First-principles data

We ran vdW-DF-cx on Ti substituting for Ga (site 3 of 3) in Ga7AlAs8 in R3 (1 in 14) and found that its net spin moment of the cell is 0.926 μB and its largest spin moment on one atom is 0.772 μB.
We ran r2SCAN+rVV10 on Ba3 P4 Sn2 in P2_1/c and found that its bulk modulus is 43 GPa.
When NbN(100) (Fm-3m) on top of CuAlTe2(001) (I-42d) is calculated with r2SCAN+rVV10 (remark: this method failed a lab check: work of separation), the work of separation is 0.50 J/m².
When a neutral O vacancy in HfZr3O8 in I-42m (site 8i at 0.25 0.25 0.85, O-rich) is calculated with r²SCAN, the unrelaxed formation energy is 6.44 eV and the change of net moment is 0.0 μB.
When C1 In1 Yb3 in Pm-3m is calculated with r²SCAN, the mean Bader basin volume (Yb) is 17.9 Å³, the mean Bader basin volume (In) is 44.5 Å³ and the mean Bader basin volume (C) is 18.6 Å³.
We ran r2SCAN+rVV10+SOC on Al substituting for Sn (next to 4 Hf, 4 Nb and 1 Zr) in HfZrNb2Sn2 in I4mm (1 in 10) (remark: doubtful: it includes the strain energy of another functional's geometry) and found that its substitution energy is 0.37 eV.
When amorphous In56Sn20Mg19Si5 oxide is calculated with r2SCAN+rVV10 (remark: a learned potential made the glass), the harmonic heat capacity (100 K) is 0.172 J/(g K), the harmonic heat capacity (150 K) is 0.257 J/(g K), the harmonic heat capacity (200 K) is 0.324 J/(g K), the harmonic heat capacity (250 K) is 0.373 J/(g K), the harmonic heat capacity (300 K) is 0.408 J/(g K) and the harmonic heat capacity (400 K) is 0.453 J/(g K).
We ran r2SCAN+U+rVV10 on Br8 Mn7 O18 Sb10 in P-1 and found that its mean electron effective mass is 2.00 m_e.
When Cu2CdSnSeTe3 in Cm (+3% uniaxial strain along [010]) is calculated with PBEsol, the lowest optical phonon at the zone centre (negative if imaginary) is 41.77 cm⁻¹.
We ran r²SCAN on Mn1 Nb2 in P4_2/mnm and found that its calculated band gap is 0.00 eV.
When Al3 Nb1 Rh2 in P4/mmm is calculated with PBEsol, the lowest optical phonon at the zone centre (negative if imaginary) is 115.3 cm⁻¹.
We ran HSE06 on Ca1 Co1 Ge1 Si2 in I4mm (remark: without LO-TO splitting) and found that its highest zone-center phonon frequency is 400 cm-1.
When VSn2Se6 in R-3 is calculated with PBEsol+DMFT (remark: not the ground state), the largest lasting moment of a d shell in the paramagnet is 0.619 μB, the largest instantaneous moment of a d shell is 1.953 μB and the mass enhancement of the quasiparticles is 1.264.
When YLu3S8 in P1 is calculated with HSE06, the calculated band gap is 2.88 eV.
We ran r²SCAN on La2MgGa7 in P-4m2 and found that its elastic constant (C11) is 93.4 GPa, its elastic constant (C12) is 53.7 GPa, its elastic constant (C13) is 59.7 GPa, its elastic constant (C33) is 94.3 GPa, its elastic constant (C44) is 36.1 GPa and its elastic constant (C66) is 43.5 GPa.
When Li1 Rh3 Zr2 in P-3m1 is calculated with r²SCAN, the volume is 16.1 Å³/atom.
When C1 O1 Sn2 Ti4 in P-3m1 is calculated with r²SCAN, the nearest neighbours (Ti–O) is 2.10 Å, the nearest neighbours (Ti–C) is 2.15 Å and the nearest neighbours (Ti–Sn) is 2.92 Å.
When Sr2NiAuP2 in P-6m2 is calculated with PBEsol+DMFT, the largest lasting moment of a d shell in the paramagnet is 0.179 μB, the largest instantaneous moment of a d shell is 0.961 μB and the mass enhancement of the quasiparticles is 1.492.
When I4/mcm Ta2Si(101) on C2/m NbSb2(10-1) is calculated with r2SCAN+rVV10, the work of separation is 2.30 J/m², the shortest distance across is 2.66 Å and the contact potential is -0.839 eV.
When Ta4AlGe in P4/mcc is calculated with r²SCAN, the electrons per atom (filled shells, Ge 4p) is 3.0 and the band centre from the Fermi level (filled shells, Ge 4p) is -4.52 eV.
When Al1 F1 Ge1 Sr1 in P4/nmm is calculated with r²SCAN, the electrons per atom (filled shells, F 2p) is 5.8 and the band centre from the Fermi level (filled shells, F 2p) is -6.64 eV.
We ran r²SCAN on Hf2 Ru1 Zr1 in P4/mmm and found that its calculated band gap with spin-orbit coupling is 0.00 eV.
We ran LDA on Au1 Pt1 Y2 in Fm-3m (remark: without LO-TO splitting) and found that its highest zone-center phonon frequency is 176 cm-1.
When Ag2Pb3 in P63/mmc is calculated with PET-OMAD-S (machine-learned potential), the shear modulus (Hill average) is 9.71 GPa, the Young's modulus (Hill average) is 27.39 GPa, the elastic constant C11 is 59.12 GPa, the elastic constant C12 is 46.62 GPa, the elastic constant C13 is 45.19 GPa and the elastic constant C33 is 69.56 GPa.